Simulation summary

DFT (r2SCAN) run on WYN3 (space group Cmcm) finished: mean vibrational wavenumber of the Y sublattice = 175 cm^-1, mean vibrational wavenumber of the W sublattice = 194 cm^-1, mean vibrational wavenumber of the N sublattice = 532 cm^-1
vdW-DF2 run on AuLiH2 (space group R-3m) finished: formation energy per atom = -0.33 eV/atom
r2SCAN with spin–orbit coupling run on molybdenum dinitride (space group P63/mmc), electrons in the conduction band (remark: The undoped crystal's own electrons and holes change the coefficient by 10 μV/K or more up to 10¹⁸ per cm³ at 900 K, and the second set's often at heavier doping and lower temperature too. Those values hang on the gap, and on giving electrons and holes the same relaxation time. r2SCAN usually makes a gap too narrow. HSE06 gives these bands a gap of 1.50 eV) finished: 900 K Seebeck coefficient when doped to 1e+18 carriers per cubic centimeter = -680 μV K⁻¹, 900 K Seebeck coefficient when doped to 1e+19 carriers per cubic centimeter = -629 μV K⁻¹, 900 K Seebeck coefficient when doped to 1e+20 carriers per cubic centimeter = -433 μV K⁻¹, 900 K Seebeck coefficient when doped to 1e+21 carriers per cubic centimeter = -240 μV K⁻¹
DFT (r2SCAN) run on V8Sn (space group I4/mmm) finished: zz component of the Sn electric-field-gradient tensor in its principal axis system = 8.32 ×10²¹ V/m², quadrupole asymmetry parameter for tin = 0.03
r2SCAN+rVV10 shifted to the HSE06 gap run on GaInCdTe2Se2 (space group C2) finished: calculated onset energy in excess of the band gap E_g = 0.16 eV, photon energy hν at the 10 per micron onset of direct absorption = 2.79 eV, direct absorption coefficient at 589 nm = 2.1 per μm, maximum theoretical PV efficiency for a 0.5-micrometer-thick absorber (direct absorption only) = 22.4 %
DFT (r2SCAN) run on GaIn2Ag (space group P4/mmm) (remark: metallic, and in good metals electrons carry most of the heat) finished: B/G ratio = 4.32, longitudinal elastic wave velocity (v_l) = 3.08 km/s, transverse sound velocity = 1.30 km/s, v_m = 1.47 km/s, T_Debye = 158 K, minimum lattice thermal conductivity = 0.41 W/m-K
r2SCAN+rVV10 shifted to the HSE06 gap run on MgKBr2Cl (space group P21/m) finished: n_∞ = 1.72, optical dielectric constant = 2.96, index of refraction at 589 nm = 1.75, Δn (long-wavelength limit) = 0.022, optical anisotropy Δn (589 nm) = 0.025, Abbe coefficient = 40
r2SCAN+U run on CrCmTeO6 (space group P-31c) finished: per-atom electron population of the occupied Te(5s) states = 0.7, occupied Te 5s band centre relative to the VBM = -9.88 eV, per-atom electron population of the occupied Te(5p) states = 1.2, occupied Te 5p band centre relative to the VBM = -6.09 eV, per-atom electron population of the occupied O(2p) states = 5.0, occupied O 2p band centre relative to the VBM = -3.22 eV
DFT (LDA) run on (001)-oriented VHfGe surface (space group P4/nmm), film 14.4 angstroms in thickness finished: density of states within about 0.2 eV of the Fermi energy = 1.026 states/eV per atom
r2SCAN+rVV10 run on Ba2Ge2Te5 (space group Pna21) finished: calculated VBM–CBM gap = 0.97 eV
DFT (r2SCAN) run on cubic indium oxide, Zn atom occupying an In lattice site adjacent to a Zn atom occupying an In lattice site finished: trap level E_t − E_v (0/2−) = 0.92 eV
DFT (r2SCAN) run on SnCoMnTi (space group F-43m), temperature: 600 K finished: frequency below which phonons contribute 50% of κ_L in 100 nm grains = 57 cm^-1, frequency below which phonons contribute 90% of κ_L in 100 nm grains = 152 cm^-1